Computed values

We ran DFT (r2SCAN) on Y₂RuPt₃Ge₄ (#115) and found that its principal component of the electric field gradient at the yttrium site is 2.78 ×10²¹ V/m², its Y-site field-gradient asymmetry parameter is 0.39 and its Ru-site field-gradient asymmetry parameter is 0.00.
We ran DFT (r2SCAN) on YHfAl (P4/nmm) and found that its bulk modulus is 71 GPa.
We ran DFT (r2SCAN) on Ta₆RhSb (#115) (2/2 superlattice) and found that its near-Fermi-level density of states (DOS, window half-width ≈ 0.4 eV) is 0.695 states/eV per atom.
We ran DFT (r2SCAN) on Ca₃Mg (#123) and found that its energy width ΔE of the hyperbolic window is 0.00 eV and its average interband dielectric loss factor ε″ over the 800–2500 nm band is 18.
When Cd₄S₃Se (#156) is calculated with TPSS, the ΔHf is -0.6 eV/atom.
When Mg2PtZn (Cmcm) is calculated with DFT (r2SCAN), the unscreened plasma frequency is 5.28 eV, the Fermi-surface rms average of vF is 7.28 ×10⁵ m/s, the electrical resistivity times electron MFP is 13.7 ×10⁻¹⁶ Ω m², the lowest plasma frequency ωp is 4.90 eV, the ωp,max is 5.60 eV and the ρλ along the most favorable axis is 12.2 ×10⁻¹⁶ Ω m².
When Hf₃Mn₂Cu (#123) is calculated with DFT (r2SCAN), the saturation magnetisation μ_0M_s is 0.50 T and the spin polarization ratio at the Fermi level is -36 %.
When cubic hafnium oxide (110) on YNiSb(110) is calculated with r2SCAN+rVV10, the work of interfacial separation is 1.96 J/m^2, the minimum interfacial distance is 2.07 Å and the dipole potential step across the interface is -1.18 eV.
We ran DFT (r2SCAN) on Sr4Ta2O9 (P63/m) and found that its Fröhlich α (electrons) is 4.51, its Eb (electron polaron) is 219 meV and its ⟨ħω_LO⟩ is 46 meV.
We ran r2SCAN + spin-orbit coupling on Cr₂FeRhN (#25) and found that its mL(Rh) with spins along the c direction is 0.014 μB.
When Ba₈Fe₃N₈ (#12) is calculated with hybrid DFT (HSE06), the calculated Eg is 0.0 eV.
We ran DFT (r2SCAN) on MgCd2Be2Te5 (I-4m2) (+1.12% shear strain between [001] and [110]) (remark: without LO-TO splitting) and found that its top zone-centre optical mode is 458 cm⁻¹.
When β-CsSnI₃ is calculated with r2SCAN and r2SCAN+rVV10, the ion-clamped dielectric constant is 7.42, the refractive index n is 2.72, the linear birefringence is 0.306, the below-gap reflectance is 0.214, the high-frequency polarizability α∞ is 37.3 Å³ per formula unit and the highest polar LO phonon frequency is 134 cm⁻¹.
We ran r2SCAN+U on BaNiO3 (R-3m) and found that its bulk modulus is 105 GPa.
We ran r2SCAN+rVV10 on Tl₂CeAcSe₄ (#10) and found that its magnetic moment on the cerium atom is 1.02 μB.
We ran hybrid DFT (HSE06) on YAg₃Sc₂Te₆ (#12) and found that its calculated lowest direct bandgap is 1.58 eV, its calculated fundamental gap including spin–orbit effects is 0.90 eV and its calculated min. direct gap (incl. SOC) is 1.48 eV.
We ran r2SCAN + spin-orbit coupling on electrons in Tl2SnAs2S6 (P-3) and found that its maximum power factor divided by relaxation time at 300 K with a Seebeck coefficient magnitude of at least 100 μV/K is 2.5 ×10¹⁰ W/(m K² s) and its maximum power factor divided by relaxation time at 600 K with a Seebeck coefficient magnitude of at least 100 μV/K is 6.9 ×10¹⁰ W/(m K² s).
We ran r2SCAN+rVV10 on the (130) surface of Sr₂CdSbP (#36) and found that its surface ionisation energy is 3.6 eV.
We ran r2SCAN + spin-orbit coupling on free holes in CaPtP (#26) (remark: The undoped crystal's own electrons and holes change the coefficient by 10 μV/K or more up to 10²⁰ per cm³ at 300 K, up to 10²⁰ at 600 K and up to 10²¹ at 900 K, and the second set's often at heavier doping and lower temperature too. Those values, of which some even have their sign reversed, hang on the overlap, and on giving electrons and holes the same relaxation time. r2SCAN can close a real gap. HSE06 gives these bands no gap) and found that its Seebeck coefficient α for a doping density of 1e+18/cm³ at 600 K is -33 μV/K, its Seebeck coefficient α for a doping density of 1e+19/cm³ at 600 K is -31 μV/K, its Seebeck coefficient α for a doping density of 1e+20/cm³ at 600 K is -8 μV/K and its Seebeck coefficient α for a doping density of 1e+21/cm³ at 600 K is 40 μV/K.
We ran DFT (r2SCAN) on ZrGeSb (#129) and found that its N(EF) is 0.32 per eV per atom.
We ran DFT (r2SCAN) on CaRhO6Br (P312) and found that its directional harmonic mean hole mass ⟨1/mh*⟩⁻¹ is 1.708 mₑ, its shear modulus (VRH average) is 58.54 GPa, its Hill-averaged Young's modulus is 149.7 GPa, its elastic stiffness coefficient c11 is 261.0 GPa and its elastic stiffness coefficient c12 is 116.0 GPa.
When BaCdAsF (#129) (T/K = 300) is calculated with DFT (r2SCAN), the cubic anharmonic force as a percentage of the harmonic force at classical thermal displacements is 23, the four-phonon percentage of the total scattering rate of heat-carrying phonons is 7 and the 100 × κC/(κP + κC) is 3.
When InAlS₂ (#12) is calculated with r2SCAN+rVV10, the elastic tensor component C44 is 11.3 GPa, the elastic tensor component C55 is 26.9 GPa, the elastic tensor component C66 is 9.3 GPa, the elastic tensor component C15 is -13.6 GPa, the elastic tensor component C25 is -3.5 GPa and the elastic tensor component C35 is -15.1 GPa.
When CuGaTeSe (#9) (T/K = 600) is calculated with r2SCAN+rVV10, the cutoff frequency for 50% of the phonon heat transport is 34 cm⁻¹ and the cutoff frequency for 90% of the phonon heat transport is 77 cm⁻¹.
When Rh₂InSi (#123) is calculated with DFT (r2SCAN), the volume-specific absorption cross-section σ_abs/V of a small sphere in H₂O (400–700 nm) is 14 μm²/μm³ and the volume-specific absorption cross-section σ_abs/V of a small sphere in H₂O (700–1350 nm) is 7.5 μm²/μm³.
When NaTlPuBr6 (P-31c) is calculated with r2SCAN+rVV10, the electron mass parallel to the c-axis is 21 mₑ.
When KNiAsO₄ (#148) is calculated with r2SCAN+U, the B/G is 2.21, the longitudinal acoustic velocity is 5.39 km s⁻¹, the shear wave velocity is 2.86 km s⁻¹, the average sound velocity is 3.20 km s⁻¹, the Debye temperature TD is 389 K and the κph,min is 1.0 W/m-K.
We ran DFT (r2SCAN) on La₂Rh₄Sb₃As (#115) and found that its unscreened plasma frequency is 3.22 eV, its Fermi-surface rms average of vF is 3.96 ×10⁵ m/s, its electrical resistivity times electron MFP is 20.3 ×10⁻¹⁶ Ω m², its lowest plasma frequency ωp is 1.75 eV, its ωp,max is 3.74 eV and its ρλ along the most favorable axis is 15.5 ×10⁻¹⁶ Ω m².
We ran PBEsol+DMFT on PdAuAgSn₂ (#156) and found that its maximum PM-phase persistent d-shell moment is 0.014 μB, its maximum short-time (τ = 0) d-shell moment is 0.677 μB and its quasiparticle mass enhancement is 1.005.
When MnTi₂S₆ (#164) is calculated with hybrid DFT (HSE06), the ion-clamped dielectric constant is 13.1, the refractive index n is 3.61, the linear birefringence is 1.456, the below-gap reflectance is 0.321 and the high-frequency polarizability α∞ is 32.5 Å³ per formula unit.
When LiInSn₂Cl₆ (#146) is calculated with r2SCAN+rVV10, the electron density-of-states effective mass is 3.3 mₑ, the electron effective density of states (Nc) at 300 K is 1.5e+20 cm⁻³, the spacing of the two lowest CBs is 0.01 eV, the hole effective mass mh* is 0.76 mₑ, the hole density-of-states effective mass is 0.73 mₑ and the effective density of states for holes at T = 300 K is 1.6e+19 cm⁻³.
When CuMgZnF₆ (#102) is calculated with DFT (r2SCAN), the electron density-of-states effective mass is 27 mₑ, the electron effective density of states (Nc) at 300 K is 3.4e+21 cm⁻³, the energy of the next same-spin conduction band above the lowest conduction band is 0.00 eV, the hole density-of-states effective mass is 42 mₑ, the effective density of states for holes at T = 300 K is 6.8e+21 cm⁻³ and the spacing between the uppermost valence band and the next one of like spin is 0.00 eV.